Task: estimate the SevenNet-0 (machine-learned potential) result for TaNbWRu (P4mm, no. 99).
Answer: second-order elastic constant C$_{44}$ 49.48 GPa, ν$_{H}$ 0.421, longitudinal sound speed in the polycrystalline material 4.267 km s⁻¹, polycrystalline transverse sound velocity 1.575 km s⁻¹ and elastic Debye temperature θ$_{D}$ 207.2 K